Simulation summary

| Compound | Symmetry | Functional | Result |
|---|---|---|---|
| Li2PaMoO6 | P-1, No. 2 | r2SCAN | magnitude of the Mo spin magnetic moment with spin-orbit coupling 0.48 μB; net spin moment μ_S from a spin-orbit calculation 0.99 μB per formula unit |
| Hf6FeRu5 | Immm | r2SCAN | magnitude of the Fe spin magnetic moment with spin-orbit coupling 1.06 μB |
| TlSrPuBr6 | P-31c | r2SCAN+U | magnitude of the Pu spin magnetic moment with spin-orbit coupling 4.65 μB; net spin moment μ_S from a spin-orbit calculation 4.86 μB per formula unit |
| NiIrO4 | Cmmm, No. 65 | r2SCAN+U | magnitude of the Ni spin magnetic moment with spin-orbit coupling 1.59 μB; magnitude of the Ir spin magnetic moment with spin-orbit coupling 0.21 μB |
| CrTi3Te8 | R-3m, No. 166 | r2SCAN+rVV10 | magnitude of the Cr spin magnetic moment with spin-orbit coupling 3.00 μB |
| BiCrSe2 | P2_1/m, No. 11 | r2SCAN+rVV10 | magnitude of the Cr spin magnetic moment with spin-orbit coupling 2.81 μB |
| NaSr2PuTe4 | P2/m | r2SCAN+rVV10 | magnitude of the Pu spin magnetic moment with spin-orbit coupling 4.79 μB |
| Cs2Cu2IrO6 | R-3m, No. 166 | r2SCAN+U | magnitude of the Cu spin magnetic moment with spin-orbit coupling 0.24 μB |
| AgSnF6 | P-1, No. 2 | r2SCAN | magnitude of the Ag spin magnetic moment with spin-orbit coupling 0.61 μB |
| NiPtIrO6 | P-31c | r2SCAN | magnitude of the Ni spin magnetic moment with spin-orbit coupling 1.50 μB; magnitude of the Ir spin magnetic moment with spin-orbit coupling 0.81 μB; magnitude of the O spin magnetic moment with spin-orbit coupling 0.15 μB; net spin moment μ_S from a spin-orbit calculation 0.71 μB per formula unit |
| WCoIr2 | Amm2 | r2SCAN | magnitude of the Co spin magnetic moment with spin-orbit coupling 1.59 μB |
| Cs2Sc2PaS6 | C2/m, No. 12 | r2SCAN+rVV10 | magnitude of the Pa spin magnetic moment with spin-orbit coupling 0.78 μB; net spin moment μ_S from a spin-orbit calculation 0.93 μB per formula unit |
| Rb2SrPu2O7 | Aem2, No. 39 | r2SCAN+U | magnitude of the Pu spin magnetic moment with spin-orbit coupling 2.47 μB |
| TiMnPt2Ga2 | P-3m1, No. 164 | r2SCAN | magnitude of the Ti spin magnetic moment with spin-orbit coupling 0.83 μB; magnitude of the Mn spin magnetic moment with spin-orbit coupling 3.80 μB; net spin moment μ_S from a spin-orbit calculation 2.75 μB per formula unit |
| NiPtCuAl | F-43m, No. 216 | r2SCAN | magnitude of the Ni spin magnetic moment with spin-orbit coupling 0.27 μB; net spin moment μ_S from a spin-orbit calculation 0.30 μB per formula unit |
| NaCePo2 | R-3m | r2SCAN+rVV10 | magnitude of the Ce spin magnetic moment with spin-orbit coupling 1.06 μB |
| Sc2IrO6 | P4_2/mnm, No. 136 | r2SCAN | magnitude of the Ir spin magnetic moment with spin-orbit coupling 1.02 μB; magnitude of the O spin magnetic moment with spin-orbit coupling 0.14 μB |
| Na3PaU2S6 | C2/m | r2SCAN | magnitude of the Pa spin magnetic moment with spin-orbit coupling 1.01 μB; magnitude of the U spin magnetic moment with spin-orbit coupling 2.38 μB |
| TiMnIr2 | Fm-3m | r2SCAN | magnitude of the Mn spin magnetic moment with spin-orbit coupling 3.93 μB; magnitude of the Ir spin magnetic moment with spin-orbit coupling 0.39 μB; net spin moment μ_S from a spin-orbit calculation 4.91 μB per formula unit |
| CsRb2OsBr8 | P-1, No. 2 | r2SCAN+rVV10 | magnitude of the Os spin magnetic moment with spin-orbit coupling 1.27 μB |
| Hf2CoIr2CuGa2 | P-4m2, No. 115 | r2SCAN | magnitude of the Co spin magnetic moment with spin-orbit coupling 1.57 μB |
| U(P2S6)2 | I4_1/a, No. 88 | r2SCAN+rVV10 | magnitude of the U spin magnetic moment with spin-orbit coupling 1.77 μB; net spin moment μ_S from a spin-orbit calculation 1.91 μB per formula unit |
| AgPuTeSe | C2/m | r2SCAN+rVV10 | magnitude of the Pu spin magnetic moment with spin-orbit coupling 4.65 μB |
| TaNi2Se6 | C2/m | r2SCAN+rVV10 | magnitude of the Ni spin magnetic moment with spin-orbit coupling 0.34 μB; net spin moment μ_S from a spin-orbit calculation 0.86 μB per formula unit |